Calculations on CoGa2Al in Cmcm, No. 63 with r²SCAN yield an average volume per atom of 13.9 A^3/atom.
With r2SCAN+rVV10, we obtain for Rh(001) on top of K2NiF4-structured Sr2TiO4(001) (remark: this method failed a lab check: a work of adhesion's change between two substrates) a work of separation of 1.32 J/m², an interfacial work of adhesion (bounded above by 2γ of the metal) of 1.32 J/m² and an equilibrium wetting angle θeq of 125 °.
Calculations on FeRuP8 in P-1, No. 2 with r²SCAN yield a rigidity modulus of 95 GPa and a Young's modulus (Y) of 232 GPa.
With r²SCAN, we obtain for HP-LaPdSn (ε_[11-20] = +3%, uniaxial) a softest optical mode frequency at q = 0 (negative if unstable) of 67.37 cm⁻¹.